Task: estimate the PBE+D4 result for sodalite-type MgO.
Answer: cell volume 181.4 Å³ and number of atoms in the cell 12